Computed values

## CaRh4Zn8 in I4/mmm
r²SCAN results
volume per atom: 15.4 Å^3/atom

## hexagonal FrZnBi in P-6m2
PBEsol results
volume per atom: 38.9 Å^3/atom

## rhombohedral ordered Ga₀.₅Al₀.₅P₀.₂₅Sb₀.₇₅ in R3m
r2SCAN+SOC results
volume per atom: 27.0 Å^3/atom

## Fe3Co in Cmmm
EAM (force field) results
volume per atom: 11.5 Å^3/atom